First-principles data

Task: estimate the PET-OMat-S (machine-learned potential) result for Pt3Bi4Te2 (P31m).
Answer: cell volume (9 atoms) 248.1 Å³

Task: estimate the PET-MAD-S 1.6 (machine-learned potential) result for Bi1 P1 Ti2 (P63/mmc).
Answer: volume of the conventional unit cell 149.3 Å³ and number of formula units Z 2

Task: estimate the DFT (PBEsol) result for cristobalite-type BAsO4 (I-4).
Answer: unit-cell volume (Z = 2) 139.3 Å³

Task: estimate the DFT (r2SCAN) result for Ag2 Pd5 Sn2 Zn1 (C2/m).
Answer: cell volume (40 atoms) 647.6 Å³

Q: What does DFT (PBEsol) give for Ag3 Cu1 Fr2 Rb2 Te4 (Cm)?
A: The unit cell volume is 824.9 Å³, the number of atoms in the cell is 24 and the volume per atom is 34.37 Å³.

Task: estimate the DFT (PBE) result for ordered Hf0.5Ti0.5Si (Cmmm).
Answer: cell volume (8 atoms) 129.3 Å³

Q: What does DFT (r2SCAN) give for 2H-BaNiO3 (P63/mmc)?
A: The volume of the conventional unit cell (Z = 2) is 132.1 Å³.

Task: estimate the DFT (r2SCAN) result for TlV8Se14S2 (Pmm2).
Answer: volume of the unit cell (Z = 1) 642.0 Å³ and volume per atom 25.68 Å³

Q: What does r2SCAN+rVV10 give for As1 Sc4 Te3 (Cmmm)?
A: The unit-cell volume is 384.2 Å³, the number of formula units Z is 2 and the volume per atom is 24.01 Å³.

Task: estimate the PET-MAD-S 1.6 (machine-learned potential) result for Ag1 Cu2 Sb1 (P3m1).
Answer: unit-cell volume (Z = 3) 205.6 Å³

Task: estimate the r2SCAN+rVV10 result for Bi1 Nb1 Sb1 Se6 (P1).
Answer: conventional cell volume (Z = 8) 1870 Å³

Task: estimate the MACE-MPA-0 (machine-learned potential) result for Ta4Nb3 (I4/mmm).
Answer: volume of the conventional unit cell (14 atoms) 255.9 Å³ and volume per atom 18.28 Å³

Q: What does DFT (PBEsol) give for MgTe (F-43m)?
A: The cell volume (Z = 4) is 267.2 Å³.

Q: What does DFT (PBEsol) give for Bi2 O3 (R-3c)?
A: The cell volume (hexagonal axes) is 477.9 Å³ and the number of formula units Z is 6.

Q: What does PBEsol+D3(BJ) give for Cd5 Mg2 S7 (R3m)?
A: The volume of the conventional unit cell (hexagonal axes, Z = 3) is 995.4 Å³.

Task: estimate the r2SCAN+D3(BJ) result for Cl6 Li1 Rb1 Sn1 (P312).
Answer: conventional cell volume (Z = 1) 263.1 Å³

Q: What does HSEsol give for As1 In31 S16 Te32 (Cm)?
A: The unit cell volume is 5162 Å³, the number of formula units Z is 2 and the volume per atom is 32.26 Å³.

Q: What does DFT (PBEsol) give for As1 C1 Ta2 (R3m)?
A: The conventional cell volume (hexagonal axes) is 166.6 Å³, the number of formula units Z is 3 and the volume per atom is 13.88 Å³.

Task: estimate the PET-OMAD-S (machine-learned potential) result for Cd2 S1 Se2 Te1 Zn2 (Amm2).
Answer: unit-cell volume 410.8 Å³ and number of atoms in the cell 16

Q: What does PET-OMat-S (machine-learned potential) give for cubic KOsO3?
A: The conventional cell volume (5 atoms) is 60.60 Å³.

Task: estimate the r2SCAN+rVV10 result for Fe1 Ga2 S5 (Pnnm).
Answer: unit cell volume (Z = 4) 603.5 Å³ and volume per atom 18.86 Å³

Task: estimate the DFT (r2SCAN) result for Ag1 Au2 In1 Sn2 (Immm).
Answer: volume of the conventional unit cell (12 atoms) 260.2 Å³

Task: estimate the DFT (LDA) result for Ag2 Br1 Cu2 P1 (P4mm).
Answer: unit cell volume 103.7 Å³, number of formula units Z 1 and volume per atom 17.29 Å³

Q: What does DFT (r2SCAN) give for Ga1 Nb14 V1 (P4/mmm)?
A: The unit-cell volume is 282.2 Å³ and the number of formula units Z is 1.

Task: estimate the DFT (LDA) result for Ag2 Al1 Ba1 (R-3m).
Answer: unit-cell volume (hexagonal axes, 12 atoms) 300.4 Å³ and volume per atom 25.03 Å³

Q: What does r2SCAN+U give for Mn1 Na3 O4 (Pmn21)?
A: The volume of the conventional unit cell is 232.6 Å³, the number of formula units Z is 2 and the volume per atom is 14.54 Å³.

Q: What does r2SCAN+rVV10 give for Cd4Te2SeS (I-4)?
A: The unit cell volume is 486.1 Å³ and the number of atoms in the cell is 16.

Q: What does DFT (r2SCAN) give for Co1 Cu3 Ga6 (P3m1)?
A: The volume of the conventional unit cell (Z = 1) is 143.4 Å³ and the volume per atom is 14.34 Å³.

Q: What does PET-OMat-S (machine-learned potential) give for zinc-blende CdSe (F-43m)?
A: The unit cell volume is 239.2 Å³ and the number of formula units Z is 4.

Task: estimate the DFT (PBEsol) result for Mo1 Nb1 S6 V2 (R3).
Answer: volume of the conventional unit cell (hexagonal axes, Z = 3) 480.1 Å³

Task: estimate the r2SCAN+D3(BJ) result for Se2 Si1 (P-4m2).
Answer: volume of the conventional unit cell 74.14 Å³ and number of atoms in the cell 3

Q: What does DFT (r2SCAN) give for TiWC2 (P63/mmc)?
A: The cell volume (Z = 2) is 80.80 Å³.